{"compound": "MgPt5Sb", "space_group": "P4/mmm, No. 123", "method": "DFT-r2SCAN", "reflectance at a wavelength of 450 nm [%]": 67, "reflectance at a wavelength of 550 nm [%]": 67, "reflectance at a wavelength of 633 nm [%]": 66, "reflectance at a wavelength of 650 nm [%]": 66}
{"compound": "Ti2Ta2Mo", "space_group": "C2/m", "method": "DFT-r2SCAN", "distance between the nearest titanium and molybdenum atoms [Å]": 2.70, "distance between the nearest tantalum and molybdenum atoms [Å]": 2.72}
{"compound": "TiPd5In4", "space_group": "P4/mmm, No. 123", "method": "DFT-r2SCAN", "reflectance at a wavelength of 450 nm [%]": 44, "reflectance at a wavelength of 550 nm [%]": 55, "reflectance at a wavelength of 633 nm [%]": 56, "reflectance at a wavelength of 650 nm [%]": 58}
{"compound": "BaPtBiSb", "space_group": "Cmcm, No. 63", "method": "r²SCAN+rVV10", "mean atomic volume [A^3/atom]": 29.1}
{"compound": "strontium azide", "space_group": "Fddd, No. 70", "method": "DFT-r2SCAN", "ε∞": 2.84, "ionic dielectric constant": 3.30, "index of refraction (n)": 1.68, "n_max − n_min": 0.362, "sub-bandgap reflectance": 0.065, "electronic polarisability [Å³ per formula unit]": 9.47}
{"compound": "CaAgZn", "space_group": "Pnma, No. 62", "method": "DFT-r2SCAN", "mean Bader basin volume V_Bader of Ca [Å3]": 14.9, "mean Bader basin volume V_Bader of Ag [Å3]": 28.5, "mean Bader basin volume V_Bader of Zn [Å3]": 21.9}
{"compound": "RbAuSe2", "space_group": "P4/mbm, No. 127", "method": "r²SCAN+rVV10", "modulus of elasticity in shear [GPa]": 13.9, "Young's modulus [GPa]": 35.5, "Poisson's ratio": 0.28, "crystal density [g/cm³]": 6.34, "incompressibility K [GPa]": 24.6, "universal anisotropy": 1.3}
{"compound": "La18.18Hf18.18O63.64 glass", "system": "interstitial silver atom (Ag_i), mean over sites", "method": "DFT-HSE06", "remark": "this method missed its lab check; a learned potential made the glass", "Et − EV, vertical transition +2 → +1 [eV]": 2.26, "unrelaxed charge transition level, energy below E_CBM, +2 → +1 in the +2 geometry [eV]": 3.07, "Et − EV, vertical transition 0 → +1 [eV]": 2.70, "unrelaxed charge transition level, energy below E_CBM, 0 → +1 in the 0 geometry [eV]": 2.63}